Simulation summary

Ba2Rh3PtSn4 in P-4m2; r²SCAN; resistivity times mean free path along worst axis: 63.4 ×10⁻¹⁶ Ω m²
orthorhombic Cd2ZnS3 in Imm2, S on the Zn site, Δμ at the growth limit of lowest defect ΔHf; r2SCAN with HSE06 band edges; formation energy with Fermi level at valence band top (charge +3): 1.49 eV; formation energy with Fermi level at valence band top (charge +2): 1.04 eV; formation energy with Fermi level at valence band top (charge +1): 1.35 eV; formation energy with Fermi level at valence band top (charge 0): 2.24 eV; formation energy with Fermi level at valence band top (charge -1): 4.05 eV; formation energy with Fermi level at valence band top (charge -2): 5.91 eV
orthorhombic Y3Mg5(001) slab in Cmmm, outermost layer Y2Mg2, subsurface YMg3; r²SCAN; work function: 3.5 eV
hexagonal InN (10-10)/cubic SrTiO3 (100); r2SCAN+rVV10 with dielectric-dependent hybrid r2SCAN band edges (remark: this method missed its lab check); valence offset (film less substrate): 0.88 eV; conduction offset (film less substrate): -2.07 eV
rhombohedral RbNa2CeF6 in R3; r2SCAN+U; energy above hull: 70 meV/atom; density: 3.85 g/cm³
CsRb2Tl3Cl6 in C2/m; r2SCAN+rVV10 shifted to the HSE06 gap; onset of direct absorption at 1 per μm: 4.78 eV; calculated onset above band gap: 0.43 eV; onset of direct absorption at 10 per μm: 5.28 eV; direct absorption at 589 nm: 0.00 per μm; efficiency of an ideal solar cell 0.5 μm thick by direct absorption: 0.0 %
monoclinic NbMoTe4 in Pm; r2SCAN+rVV10; quadrupole coupling size (Mo): 3.52 MHz; highest NQR line (Mo): 1.05 MHz
Ti5Mn4 in P-3m1; r²SCAN; net moment: 0.4 μB/atom